Computed values

Cu0.58Mo0.42 glass
functional: r2SCAN
remark: a learned potential made the glass; the alloy has partly unmixed; some cells are partly ordered; this method failed its lab check
κ_total(600 K): 12.8 W m⁻¹ K⁻¹

Ca3AuAl3Ge2 (P-62m)
functional: SOGGA
formation enthalpy: -0.63 eV per atom